Formula	Symmetry	System	Theory	Remark	Result
Ba₆Ge₂O	P2₁/c, No. 14	H interstitial	a hydrogen-like model (on r2SCAN's band mass)	a hydrogen-like estimate	defect's donor level, below the conduction-band bottom 0.01 eV; defect's deepest level, from the nearer band edge 0.01 eV
Ga₄SnO₈	C2/m, No. 12	Cu interstitial	a hydrogen-like model (on r2SCAN's band mass)	a hydrogen-like estimate	defect's donor level, below the conduction-band bottom 0.04 eV
GaN	-	Cu interstitial	a hydrogen-like model (on r2SCAN's band mass)	a hydrogen-like estimate	defect's donor level, below the conduction-band bottom 0.03 eV
Ba₂Y₂O₅	C2/m, No. 12	Sn substituting for Y	r2SCAN, against HSE06's band edges	-	defect's donor level, below the conduction-band bottom 1.11 eV; defect's acceptor level, above the valence-band top 3.24 eV; defect's deepest level, from the nearer band edge 1.11 eV
Mg₂GaSbN₄	Pmn2₁, No. 31	Li interstitial	a hydrogen-like model (on r2SCAN's band mass)	a hydrogen-like estimate	defect's donor level, below the conduction-band bottom 0.03 eV; defect's deepest level, from the nearer band edge 0.03 eV
AlN	-	Fe substituting for Al	r2SCAN, against HSE06's band edges	-	defect's donor level, below the conduction-band bottom 4.61 eV; defect's acceptor level, above the valence-band top 3.74 eV; defect's deepest level, from the nearer band edge 1.86 eV; peak of the defect's emission 3.12 eV; defect's classical barrier to capture 3.91 eV
orthorhombic GeS₂	-	Cl interstitial	r2SCAN, against HSE06's band edges	relaxed again to a c axis 8% longer than its try's	defect's donor level, below the conduction-band bottom 1.99 eV; defect's acceptor level, above the valence-band top 1.58 eV; defect's deepest level, from the nearer band edge 1.58 eV
CdBe₂Se₃	Fdd2, No. 43	Ag interstitial	r2SCAN, against HSE06's band edges	-	defect's donor level, below the conduction-band bottom 0.69 eV; defect's deepest level, from the nearer band edge 0.69 eV